| Formula | Space group | System | Functional | Calculated gap between filled and empty levels [eV] |
|---|---|---|---|---|
| trigonal Sn₂GeSi₉ | P31m | neutral V_Si (next to 1 Ge, 1 Si and 2 Sn), 36 atoms per supercell | AM05 | 0.000 |
| trigonal ordered Sn₀.₅Si₀.₅C | P3m1 | Bi_Sn (site 3 of 3), with 16.7% bismuth | DFT (PBE) | 0.120 |
| orthorhombic Al₂In₂PAs₂Sb | Pmm2 | Se_As, with 25% selenium | DFT (PBE) | 0.000 |
| monoclinic In₈RuP₆As₃ | Cm | intermediate pair configuration | DFT (PBE) | 0.000 |
| Ga3Al2Sb5 | Cm | neutral Sb vacancy (site 4 of 5), 30-atom cell | DFT (PBE) | 0.000 |
| trigonal W₂Mo₂Se₃Te₅ | P3m1 | neutral V_W (next to 6 Te), 36 atoms per supercell | rev-vdW-DF2 | 0.000 |
| spinel cadmium chromium selenide | Fd-3m | Ti_Cr, with 25% titanium | MS2 | 0.193 |
| zinc-blende InSb | F-43m | - | optB88-vdW | 0.000 |